{"compound": "BaFe(PO4)F2", "space_group": "P21/c", "method": "r2SCAN+U", "elastic modulus c44 [GPa]": 38.1, "elastic modulus c55 [GPa]": 48.2, "elastic modulus c66 [GPa]": 45.1, "elastic modulus c15 [GPa]": -17.5, "elastic modulus c25 [GPa]": -8.9, "elastic modulus c35 [GPa]": -5.5}
{"compound": "Ag3Rb2KO6", "space_group": "P2/m", "method": "DD-r2SCANH", "remark": "doubtful: the step to a band edge, which was taken from another method's bands, may not hold here", "calculated band-gap energy [eV]": 2.75}
{"compound": "GeP2O6F2", "space_group": "P-3", "system": "in the unit cell of SnP2O6F2", "method": "DD-r2SCANH", "calculated direct band gap [eV]": 9.860}
{"compound": "Ba6Ge2O", "space_group": "P21/c", "method": "HSE06", "calculated band-gap energy [eV]": 0.35}
{"compound": "Mg3CaSiN4", "space_group": "I41/a", "method": "r²SCAN", "electron Fröhlich parameter αe": 1.36, "binding energy of the electron polaron [meV]": 87, "electron effective mass including polaronic renormalisation [m_0]": 0.46, "average ħω_LO [meV]": 62}
{"compound": "Ta3NaO8", "space_group": "Ibam", "system": "Ta vacancy defect, Wyckoff site 8j, x = 0.24, y = 0.26, z = 0, optimal growth conditions for forming the defect", "method": "r2SCAN with HSE06 band edges", "remark": "further charges may be stable", "energy of formation for net charge -3 with the electron chemical potential at the VBM [eV]": 13.20, "energy of formation for net charge -4 with the electron chemical potential at the VBM [eV]": 15.81, "energy of formation for net charge -5 with the electron chemical potential at the VBM [eV]": 17.66}
{"compound": "Sr2Au3Al4Si", "space_group": "P-4m2", "method": "r²SCAN", "strontium 4d density of states at the Fermi energy per eV per strontium atom": 0.52, "gold 5d density of states at the Fermi energy per eV per gold atom": 0.089, "aluminum 3p density of states at the Fermi energy per eV per aluminum atom": 0.45, "silicon 3p density of states at the Fermi energy per eV per silicon atom": 0.30}
{"compound": "RhSr2", "space_group": "Fm-3m", "method": "r²SCAN", "remark": "has imaginary modes", "minimum phonon frequency (negative if imaginary) [cm-1]": -32, "maximum phonon frequency [cm-1]": 149}
{"compound": "WB4", "space_group": "P63/mmc", "method": "B3LYP", "G (polycrystalline average) [GPa]": 202, "isotropic Young's modulus [GPa]": 493, "orientation-averaged Poisson's ratio": 0.220, "elastic stiffness coefficient c11 [GPa]": 551, "elastic stiffness coefficient c12 [GPa]": 114, "elastic stiffness coefficient c13 [GPa]": 100}
{"compound": "TiGaTl2Br6", "space_group": "P-1", "method": "r2SCAN+U+rVV10", "net magnetic moment μ [μ_B/atom]": 0.00}
{"compound": "Ga2SiSe", "space_group": "I-42d", "method": "r²SCAN", "net magnetic moment μ [μ_B/atom]": 0.00}
{"compound": "MnCd3Te4", "space_group": "I-42m", "method": "r²SCAN", "ΔEf [eV atom⁻¹]": -0.57}